Q: What does DFT (r2SCAN) give for LaCa3P3 (P2_13, #198)?
A: The energy above hull is 0.0 meV/atom, the cohesive energy is 4.39 eV/atom and the density is 3.38 g/cm³.

Q: What does DFT (r2SCAN) give for PtK2H2F8 (P2_1/c, #14)?
A: The energy above hull is 0.0 meV/atom, the cohesive energy is 3.63 eV/atom, the density is 3.87 g/cm³ and the formation energy with spin-orbit coupling is -2.174 eV/atom.

Task: estimate the r2SCAN+rVV10 result for KScSn2Cl8 (P-1).
Answer: energy above hull 32 meV/atom, cohesive energy 3.69 eV/atom, density 3.11 g/cm³ and formation energy with spin-orbit coupling -1.809 eV/atom

Q: What does r2SCAN+rVV10 give for SnNpKBr6 (P-31c, #163)?
A: The energy above hull is 62 meV/atom, the cohesive energy is 3.56 eV/atom, the density is 4.33 g/cm³ and the formation energy with spin-orbit coupling is -1.511 eV/atom.

Q: What does r2SCAN+U give for Ba2CuZnO4 (P4/mmm)?
A: The energy above hull is 78 meV/atom and the density is 5.54 g/cm³.

Task: estimate the r2SCAN+U result for manganese tris(metaphosphate) (Pccn, #56).
Answer: energy above hull 0.0 meV/atom and density 2.90 g/cm³

Task: estimate the r2SCAN+rVV10 result for K5USe5 (C2/m).
Answer: energy above hull 47 meV/atom, cohesive energy 3.59 eV/atom, density 3.64 g/cm³ and formation energy with spin-orbit coupling -1.408 eV/atom

Task: estimate the r2SCAN+U+rVV10 result for double perovskite FeAgCs2Br6.
Answer: energy above hull 7 meV/atom and density 4.90 g/cm³

Q: What does DFT (r2SCAN) give for RbBaN3H6 (C2/c, #15)?
A: The energy above hull is 2 meV/atom, the cohesive energy is 3.37 eV/atom and the density is 2.99 g/cm³.

Q: What does r2SCAN+U+rVV10 give for Fe2NiBr6Cl2 (P-3, #147)?
A: The energy above hull is 98 meV/atom and the density is 3.68 g/cm³.

Q: What does DFT (r2SCAN) give for MnSrOS (Pnma, #62)?
A: The energy above hull is 4 meV/atom, the cohesive energy is 4.89 eV/atom and the density is 3.93 g/cm³.

Task: estimate the r2SCAN+rVV10 result for Y3LaK4Te8 (R-3m, #166).
Answer: energy above hull 6 meV/atom, cohesive energy 4.24 eV/atom, density 4.58 g/cm³ and formation energy with spin-orbit coupling -1.673 eV/atom